First-principles data

Task: estimate the r2SCAN+rVV10 result for BaLa2Te3 in No. 164.
Answer: unit cell volume 218.2 Å³ and number of atoms in the cell 6

Task: estimate the PET-OMat-S (machine-learned potential) result for Hf2V3Cu in No. 166.
Answer: unit cell volume (hexagonal axes) 287.2 Å³, number of formula units Z 3 and volume per atom 15.95 Å³

Task: estimate the r2SCAN+SOC result for AgZnBi in C2/m.
Answer: unit cell volume 278.9 Å³ and number of formula units Z 4

Task: estimate the HSE result for Sc2NiAl3 in R-3m.
Answer: unit cell volume (hexagonal axes) 300.6 Å³ and number of formula units Z 3